At the r²SCAN level, Ag2Te2O7 [Imma] shows an absorption cross section per particle volume (C_abs/V) for a small sphere immersed in water, 400 to 700 nm of 6.7 μm²/μm³ and an absorption cross section per particle volume (C_abs/V) for a small sphere immersed in water, 700 to 1350 nm of 5.2 μm²/μm³. According to r²SCAN, ScGaAl [P-6m2] has an absorption cross section per particle volume (C_abs/V) for a small sphere immersed in water, 400 to 700 nm of 12 μm²/μm³ and an absorption cross section per particle volume (C_abs/V) for a small sphere immersed in water, 700 to 1350 nm of 4.6 μm²/μm³. According to r²SCAN, Zr4In [Imma] has an absorption cross section per particle volume (C_abs/V) for a small sphere immersed in water, 400 to 700 nm of 14 μm²/μm³ and an absorption cross section per particle volume (C_abs/V) for a small sphere immersed in water, 700 to 1350 nm of 4.9 μm²/μm³. At the r²SCAN level, La3Pt2Au3 [Cmcm] shows an absorption cross section per particle volume (C_abs/V) for a small sphere immersed in water, 400 to 700 nm of 17 μm²/μm³ and an absorption cross section per particle volume (C_abs/V) for a small sphere immersed in water, 700 to 1350 nm of 7.3 μm²/μm³. At the r²SCAN level, NiRu2Pt2 [I4/mmm] shows an absorption cross section per particle volume (C_abs/V) for a small sphere immersed in water, 400 to 700 nm of 7.3 μm²/μm³ and an absorption cross section per particle volume (C_abs/V) for a small sphere immersed in water, 700 to 1350 nm of 2.1 μm²/μm³. According to r²SCAN, Ca3Ga2Ge2 [Immm] has an absorption cross section per particle volume (C_abs/V) for a small sphere immersed in water, 400 to 700 nm of 10 μm²/μm³ and an absorption cross section per particle volume (C_abs/V) for a small sphere immersed in water, 700 to 1350 nm of 5.7 μm²/μm³. At the r²SCAN level, Sc5MgRh6 [Immm] shows an absorption cross section per particle volume (C_abs/V) for a small sphere immersed in water, 400 to 700 nm of 23 μm²/μm³ and an absorption cross section per particle volume (C_abs/V) for a small sphere immersed in water, 700 to 1350 nm of 4.8 μm²/μm³. According to r²SCAN, Mn2FeB2 [P4/mbm] has an absorption cross section per particle volume (C_abs/V) for a small sphere immersed in water, 400 to 700 nm of 16 μm²/μm³ and an absorption cross section per particle volume (C_abs/V) for a small sphere immersed in water, 700 to 1350 nm of 4.1 μm²/μm³.